Calculated properties

According to HSE06 hybrid DFT, V3SeI3Br4 (P1) has a calculated E_g^dir of 1.58 eV and a calculated band gap with SOC of 1.39 eV.